CaCuIn4 [Cmcm] | r2SCAN | ΔE_hull 17 meV/atom | cohesive energy E_c 2.91 eV/atom | DOS(E_F) 0.28 per eV per atom | bare linear specific-heat coefficient γ_b 4.02 mJ/(mol K²) | mass per unit volume 6.74 g/cm3
NiGe3Se2Te2 [Cm], on the lattice of SnGe3Se2Te2 | PBEsol+DMFT | electronic specific heat coefficient 20.920 mJ/(mol K²)